Calculated properties

Calculations on Pd2Rh2Fe5 (C2/m) with r²SCAN yield a minimum Fe–Fe interatomic distance of 2.49 Å, a NN Fe–Rh separation of 2.50 Å and a NN Fe–Pd separation of 2.53 Å.